Computed values

CoAsS [Pca21], at 300 K | r2SCAN | frequency below which heat is carried in 100 nm grains (50%): 128 cm-1 | frequency below which heat is carried in 100 nm grains (90%): 246 cm-1
BaAlF5 [P212121], at 300 K | r2SCAN | frequency below which heat is carried in 100 nm grains (50%): 53 cm-1 | frequency below which heat is carried in 100 nm grains (90%): 325 cm-1
orthorhombic PdTiO4 [Cmmm], at 300 K | r2SCAN | frequency below which heat is carried in 100 nm grains (50%): 150 cm-1 | frequency below which heat is carried in 100 nm grains (90%): 304 cm-1
orthorhombic SrGe2B2O8 [Pnma], at 600 K | r2SCAN | frequency below which heat is carried in 100 nm grains (50%): 61 cm-1 | frequency below which heat is carried in 100 nm grains (90%): 264 cm-1
monoclinic dicalcium silicate [P2_1/c], at 300 K | r2SCAN | frequency below which heat is carried in 100 nm grains (50%): 84 cm-1 | frequency below which heat is carried in 100 nm grains (90%): 239 cm-1
monoclinic Sc4GeTe4 [C2/m], at 600 K | r2SCAN+rVV10 | frequency below which heat is carried in 100 nm grains (50%): 56 cm-1 | frequency below which heat is carried in 100 nm grains (90%): 117 cm-1
orthorhombic Cu3Sn [Cmcm], at 300 K | r2SCAN | frequency below which heat is carried in 100 nm grains (50%): 54 cm-1 | frequency below which heat is carried in 100 nm grains (90%): 152 cm-1
monoclinic Na3FeO3 [P2_1/c], at 300 K | r2SCAN+U | frequency below which heat is carried in 100 nm grains (50%): 73 cm-1 | frequency below which heat is carried in 100 nm grains (90%): 203 cm-1
tetragonal AgInGeSe4 [I-4], at 600 K | r2SCAN+rVV10 | frequency below which heat is carried in 100 nm grains (50%): 26 cm-1 | frequency below which heat is carried in 100 nm grains (90%): 64 cm-1
orthorhombic europium thioaluminate [Cccm], at 600 K | r2SCAN | frequency below which heat is carried in 100 nm grains (50%): 129 cm-1 | frequency below which heat is carried in 100 nm grains (90%): 281 cm-1
monoclinic NaTlAc2Te4 [P2/m], at 300 K | r2SCAN+rVV10 | frequency below which heat is carried in 100 nm grains (50%): 31 cm-1 | frequency below which heat is carried in 100 nm grains (90%): 63 cm-1
monoclinic InAl2Sb3 [Cc], at 600 K | r2SCAN+rVV10 | frequency below which heat is carried in 100 nm grains (50%): 47 cm-1 | frequency below which heat is carried in 100 nm grains (90%): 109 cm-1
Ba2PdZrO6 [Fm-3m], at 300 K | r2SCAN | frequency below which heat is carried in 100 nm grains (50%): 122 cm-1 | frequency below which heat is carried in 100 nm grains (90%): 307 cm-1
monoclinic SrSc2Si3O10 [P2_1/m], at 600 K | r2SCAN | frequency below which heat is carried in 100 nm grains (50%): 79 cm-1 | frequency below which heat is carried in 100 nm grains (90%): 374 cm-1
hexagonal NaNbS2 [P6_3/mmc], at 300 K | r2SCAN | frequency below which heat is carried in 100 nm grains (50%): 119 cm-1 | frequency below which heat is carried in 100 nm grains (90%): 185 cm-1
orthorhombic YPdAs [Pnma], at 600 K | r2SCAN | frequency below which heat is carried in 100 nm grains (50%): 47 cm-1 | frequency below which heat is carried in 100 nm grains (90%): 148 cm-1